Simulation summary

r²SCAN+rVV10 with HSE06 band edges predicts that Zn_Ga in AgGaTe₃Zn (Cm) has an acceptor ionization energy (0/1-) of 0.03 eV and a charge-state transition level (0/1-) under the CBM of 0.94 eV.

HSE06 predicts that Ca_La in HLaPo (P6̄m2) has a charge-state transition level (1+/1-) referenced to the VBM of 0.96 eV and a charge-state transition level (1+/1-) under the CBM of 1.28 eV.

HSE06 predicts that a vanadium-on-Zn substitution in OPYZn (R3̄m) has a charge-state transition level (1+/0) referenced to the VBM of 0.70 eV, a donor ionization energy (1+/0) of 1.34 eV, an acceptor ionization energy (0/1-) of 1.47 eV, a charge-state transition level (0/1-) under the CBM of 0.58 eV, a charge-state transition level (1-/2-) referenced to the VBM of 1.94 eV and a charge-state transition level (1-/2-) under the CBM of 0.10 eV.

HSE06 gives the S_O-S_O associate in monoclinic hafnium(IV) oxide (remark: a level of S_O–S_O may be missing) a charge-state transition level (4+/2+) referenced to the VBM of 1.52 eV, a charge-state transition level (4+/2+) under the CBM of 4.17 eV, a charge-state transition level (2+/0) referenced to the VBM of 2.46 eV, a charge-state transition level (2+/0) under the CBM of 3.23 eV, an acceptor ionization energy (0/1-) of 5.49 eV and a charge-state transition level (0/1-) under the CBM of 0.19 eV.

DD-RSH-CAM gives V_Cu in AlCuSe₄Sn (I4̄) an acceptor ionization energy (0/1-) of 0.07 eV and a charge-state transition level (0/1-) under the CBM of 1.91 eV.

HSE06 gives Hᵢ in ordered Mg₀.₂₅Cd₀.₅Zn₀.₂₅Te (I4̄) a charge-state transition level (1+/1-) referenced to the VBM of 1.24 eV and a charge-state transition level (1+/1-) under the CBM of 0.91 eV.

HSE06 gives Tb_Cd in CdInPS (R3m) (remark: 4f levels left out) a charge-state transition level (1+/0) referenced to the VBM of 1.56 eV and a donor ionization energy (1+/0) of 0.01 eV.

HSE06 gives the Te_Si-Al_Si associate in c-elemental silicon a charge-state transition level (1+/0) referenced to the VBM of 1.06 eV and a donor ionization energy (1+/0) of 0.08 eV.

r²SCAN with HSE06 band edges gives N vacancy in Li3AlN2 (Ia-3) (site 8a at 0 0 0) a charge-state transition level (3+/2+) referenced to the VBM of 0.32 eV, a charge-state transition level (3+/2+) under the CBM of 3.83 eV, a charge-state transition level (2+/1+) referenced to the VBM of 1.12 eV, a charge-state transition level (2+/1+) under the CBM of 3.03 eV, a charge-state transition level (1+/0) referenced to the VBM of 4.04 eV and a donor ionization energy (1+/0) of 0.11 eV.

r²SCAN with HSE06 band edges gives Siᵢ in wollastonite (monocalcium silicate) (P1̄) a charge-state transition level (4+/2+) referenced to the VBM of 2.49 eV, a charge-state transition level (4+/2+) under the CBM of 4.17 eV, a charge-state transition level (2+/1+) referenced to the VBM of 4.47 eV, a charge-state transition level (2+/1+) under the CBM of 2.20 eV, a charge-state transition level (1-/2-) referenced to the VBM of 5.69 eV and a charge-state transition level (1-/2-) under the CBM of 0.97 eV.

DD-RSH-CAM gives Se vacancy in CuGaSeS (I212121) a charge-state transition level (2+/0) referenced to the VBM of 0.49 eV and a charge-state transition level (2+/0) under the CBM of 1.81 eV.

r²SCAN with HSE06 band edges gives Cl_O in β-trilithium tantalate (C2/c) (8f site at (0.06, 0.14, 0.62)) (remark: further charges may be stable) a charge-state transition level (1+/0) referenced to the VBM of 4.49 eV and a donor ionization energy (1+/0) of 1.73 eV.

HSE06 predicts that S on O's site next to a vacancy of Zn in wurtzite ZnO (P63mc) (remark: S_O–v_Zn(+4) can rearrange into a lower defect; S_O–v_Zn(+4) may not be converged; S_O–v_Zn can rearrange into a lower defect) has a charge-state transition level (4+/1+) referenced to the VBM of 0.97 eV and a charge-state transition level (4+/1+) under the CBM of 1.56 eV.